Calculated properties

Task: estimate the r²SCAN+rVV10 result for ordered NaGaTe0.5Se1.5 (space group No. 5).
Answer: mean Bader basin volume (Na) 10.7 Å³, mean Bader basin volume (Ga) 15.2 Å³, mean Bader basin volume (Te) 48.6 Å³ and mean Bader basin volume (Se) 39.5 Å³

Q: What does r2SCAN give for ordered CaIn0.5Al0.5 (space group No. 225)?
A: The mean Bader basin volume (Ca) is 15.3 Å³, the mean Bader basin volume (In) is 40.0 Å³ and the mean Bader basin volume (Al) is 37.2 Å³.

Q: What does r2SCAN give for the Ba-Au-Sn compound BaAu2Sn2 (space group No. 139)?
A: The mean Bader basin volume (Ba) is 27.7 Å³, the mean Bader basin volume (Au) is 27.5 Å³ and the mean Bader basin volume (Sn) is 25.7 Å³.

Q: What does r²SCAN+rVV10 give for Ca3SbAs (space group Pmmn)?
A: The mean Bader basin volume (Ca) is 15.8 Å³, the mean Bader basin volume (Sb) is 56.8 Å³ and the mean Bader basin volume (As) is 43.9 Å³.

Q: What does r²SCAN+U give for RbPu3O9 (space group P-1)?
A: The mean Bader basin volume (Rb) is 32.4 Å³, the mean Bader basin volume (Pu) is 14.8 Å³ and the mean Bader basin volume (O) is 17.2 Å³.

Task: estimate the r2SCAN result for the V-Co-Ni-Rh compound VCoNiRh (space group No. 47).
Answer: mean Bader basin volume (V) 9.2 Å³, mean Bader basin volume (Co) 11.3 Å³, mean Bader basin volume (Ni) 11.6 Å³ and mean Bader basin volume (Rh) 15.6 Å³

Q: What does r²SCAN+rVV10 give for NpI2Br2 (space group No. 10)?
A: The mean Bader basin volume (Np) is 20.6 Å³, the mean Bader basin volume (I) is 50.1 Å³ and the mean Bader basin volume (Br) is 37.2 Å³.

Task: estimate the r²SCAN+rVV10 result for Sr6Bi2AsS (space group No. 14).
Answer: mean Bader basin volume (Sr) 23.6 Å³, mean Bader basin volume (Bi) 68.6 Å³, mean Bader basin volume (As) 47.7 Å³ and mean Bader basin volume (S) 38.7 Å³

Task: estimate the r2SCAN result for Y3Mg2AgAu2In (space group No. 38).
Answer: mean Bader basin volume (Y) 16.9 Å³, mean Bader basin volume (Mg) 8.1 Å³, mean Bader basin volume (Ag) 36.0 Å³, mean Bader basin volume (Au) 37.5 Å³ and mean Bader basin volume (In) 27.2 Å³

Task: estimate the r2SCAN result for CsBeUN3 (space group P21/m).
Answer: mean Bader basin volume (Cs) 35.2 Å³, mean Bader basin volume (Be) 1.7 Å³, mean Bader basin volume (U) 16.0 Å³ and mean Bader basin volume (N) 17.2 Å³

Q: What does r2SCAN give for CaB2C2 (space group No. 140)?
A: The mean Bader basin volume (Ca) is 12.0 Å³, the mean Bader basin volume (B) is 3.3 Å³ and the mean Bader basin volume (C) is 17.1 Å³.

Task: estimate the r2SCAN result for Co4Ir3 (space group Immm).
Answer: mean Bader basin volume (Co) 9.9 Å³ and mean Bader basin volume (Ir) 16.1 Å³

Task: estimate the r²SCAN+rVV10 result for rhombohedral CsGeBr3 (space group R3m).
Answer: mean Bader basin volume (Cs) 40.7 Å³, mean Bader basin volume (Ge) 17.7 Å³ and mean Bader basin volume (Br) 38.5 Å³

Q: What does r²SCAN+rVV10 give for Y6Ge2As3Te (space group No. 12)?
A: The mean Bader basin volume (Y) is 16.0 Å³, the mean Bader basin volume (Ge) is 35.2 Å³, the mean Bader basin volume (As) is 33.7 Å³ and the mean Bader basin volume (Te) is 37.8 Å³.

Q: What does r2SCAN give for the Ti-Rh-Zn compound TiRhZn2 (space group No. 11)?
A: The mean Bader basin volume (Ti) is 9.9 Å³, the mean Bader basin volume (Rh) is 19.6 Å³ and the mean Bader basin volume (Zn) is 13.8 Å³.

Task: estimate the r²SCAN+U result for V3O5F (space group P21).
Answer: mean Bader basin volume (V) 7.3 Å³, mean Bader basin volume (O) 11.8 Å³ and mean Bader basin volume (F) 11.0 Å³

Task: estimate the r2SCAN result for Y2CoAu (space group P4/mmm).
Answer: mean Bader basin volume (Y) 15.8 Å³, mean Bader basin volume (Co) 24.1 Å³ and mean Bader basin volume (Au) 29.6 Å³

Q: What does r2SCAN give for LaPt2Ga (space group P63/mmc)?
A: The mean Bader basin volume (La) is 21.2 Å³, the mean Bader basin volume (Pt) is 23.5 Å³ and the mean Bader basin volume (Ga) is 14.8 Å³.

Q: What does r²SCAN+rVV10 give for C9H24Ga2N2 (space group No. 13)?
A: The mean Bader basin volume (N) is 8.7 Å³, the mean Bader basin volume (H) is 6.8 Å³, the mean Bader basin volume (Ga) is 12.5 Å³ and the mean Bader basin volume (C) is 10.9 Å³.

Q: What does r2SCAN give for the Hf-Zr-Fe-Ga compound Hf3Zr3FeGa2 (space group No. 189)?
A: The mean Bader basin volume (Hf) is 18.8 Å³, the mean Bader basin volume (Zr) is 17.0 Å³, the mean Bader basin volume (Fe) is 20.5 Å³ and the mean Bader basin volume (Ga) is 23.7 Å³.

Task: estimate the r2SCAN result for Ni7Si2P5 (space group No. 60).
Answer: mean Bader basin volume (Ni) 10.5 Å³, mean Bader basin volume (Si) 12.9 Å³ and mean Bader basin volume (P) 14.4 Å³

Q: What does r2SCAN give for the Au-Zn-Sn compound Au8ZnSn2 (space group No. 12)?
A: The mean Bader basin volume (Au) is 20.2 Å³, the mean Bader basin volume (Zn) is 11.0 Å³ and the mean Bader basin volume (Sn) is 19.8 Å³.

Q: What does r²SCAN+rVV10 give for C8H4N2 (space group No. 14)?
A: The mean Bader basin volume (C) is 10.4 Å³, the mean Bader basin volume (H) is 5.9 Å³ and the mean Bader basin volume (N) is 22.3 Å³.

Task: estimate the r²SCAN+U result for the barium lutetium chromium oxide Ba2LuCrO6 (space group No. 225).
Answer: mean Bader basin volume (Ba) 21.3 Å³, mean Bader basin volume (Lu) 11.2 Å³, mean Bader basin volume (Cr) 6.3 Å³ and mean Bader basin volume (O) 12.5 Å³